First-principles data

Y2OH4 [R-3m] was studied in HSEsol, where its volume of the unit cell (hexagonal axes, Z = 3) equals 197.9 Å³.
TiRuC [Pmn21] was studied in PET-OMAD-S (machine-learned potential), where its unit cell volume (6 atoms) equals 69.91 Å³.
CGe3 [P-4m2] was studied in OFR2, where its volume of the conventional unit cell (Z = 1) equals 67.51 Å³.
Ga2O3 (gallium oxide) [R-3] was studied in HSE06 hybrid DFT, where its conventional cell volume (hexagonal axes) equals 303.1 Å³ and its number of formula units Z equals 6.
Ti6In2Se [Fm-3m] was studied in r2SCAN meta-GGA, where its cell volume equals 679.0 Å³, its number of atoms in the cell equals 36 and its volume per atom equals 18.86 Å³.
TaMo2BC [Pmc21] was studied in MACE-MPA-0 (machine-learned potential), where its conventional cell volume (10 atoms) equals 116.1 Å³ and its volume per atom equals 11.61 Å³.
Within MACE-MPA-0 (machine-learned potential), CoNiAl2 [Cmcm] is found to have a conventional cell volume of 189.1 Å³ and a number of atoms in the cell of 16.
Hf2AuC [R3m] was studied in HSE06 hybrid DFT, where its unit cell volume (hexagonal axes, 12 atoms) equals 197.4 Å³.
BaCuN [I4/mmm] was studied in r2SCAN+rVV10, where its unit-cell volume (Z = 8) equals 484.1 Å³.
Within DFT (PBEsol), Mg8Cu5AuGe2 [C2/m] is found to have a unit cell volume (32 atoms) of 516.9 Å³.
ScVB2 [Pmn21] was studied in PET-OMAD-S (machine-learned potential), where its cell volume V equals 84.94 Å³ and its number of atoms in the cell equals 8.
Within r2SCAN meta-GGA, Li3Ce3PaS8 [R-3m] is found to have a unit cell volume (hexagonal axes, Z = 3) of 1085 Å³.